Crystal	Method	Remark	Work of separation per unit area [J m-2]
Sc3InN(111)/AlN(0001)B interface, coincidence cell 2	r2SCAN+rVV10	this method failed a lab check: work of separation	4.20